Simulation summary

According to DFT (PBE), NiSbS (space group P213) has a modulus of rigidity (G) of 51 GPa and a modulus of elasticity of 131 GPa. At the DFT (r2SCAN) level, Nb<sub>2</sub>Co<sub>2</sub>In (space group P4/mbm) shows a modulus of rigidity (G) of 83 GPa. According to DFT (r2SCAN), MgSn<sub>2</sub>F<sub>6</sub> (space group P2<sub>1</sub>/c) has a modulus of rigidity (G) of 7.8 GPa and a modulus of elasticity of 18.7 GPa. At the DFT (r2SCAN) level, Mg2Cu3Al (space group R-3m) shows a modulus of rigidity (G) of 65 GPa and a modulus of elasticity of 161 GPa. At the r2SCAN+rVV10 level, Rb<sub>2</sub>CaSnPo<sub>4</sub> (space group P2/m) shows a modulus of rigidity (G) of 11 GPa and a modulus of elasticity of 29 GPa. According to DFT (r2SCAN), LaAu2 (space group P-62m) has a modulus of rigidity (G) of 23 GPa and a modulus of elasticity of 63 GPa. At the DFT (r2SCAN) level, BaAu<sub>8</sub>As (space group Immm) shows a modulus of rigidity (G) of 20 GPa and a modulus of elasticity of 55 GPa. At the DFT (r2SCAN) level, Ni<sub>4</sub>Zn<sub>3</sub>Si (space group Im-3m) shows a modulus of rigidity (G) of 41 GPa and a modulus of elasticity of 116 GPa. According to DFT (r2SCAN), GdCo2B2 (space group I4/mmm) has a modulus of rigidity (G) of 108.9 GPa and a modulus of elasticity of 264 GPa. According to DFT (r2SCAN), Hf6CoSb2 (space group P-62m) has a modulus of rigidity (G) of 78 GPa and a modulus of elasticity of 196 GPa. At the DFT (r2SCAN) level, LiMg<sub>2</sub>NCl<sub>2</sub> (space group P-3m1) shows a modulus of rigidity (G) of 42.3 GPa and a modulus of elasticity of 106 GPa. According to DFT (PBE), Al<sub>3</sub>VO<sub>6</sub> (space group R3) has a modulus of rigidity (G) of 98 GPa and a modulus of elasticity of 256 GPa. At the DFT (r2SCAN) level, LiCaAg<sub>2</sub>P<sub>2</sub> (space group P-3m1) shows a modulus of rigidity (G) of 24.9 GPa and a modulus of elasticity of 66.6 GPa. According to r2SCAN+rVV10, Tl4ZnTe3 (space group Iba2) has a modulus of rigidity (G) of 10 GPa and a modulus of elasticity of 26 GPa. According to DFT (PBE), Sc<sub>2</sub>W<sub>3</sub>C<sub>5</sub> (space group P6<sub>3</sub>/mmc) has a modulus of rigidity (G) of 191.8 GPa and a modulus of elasticity of 468 GPa. At the DFT (r2SCAN) level, LaRhIn (space group P-62m) (without spin polarization) shows a modulus of rigidity (G) of 25 GPa and a modulus of elasticity of 68 GPa.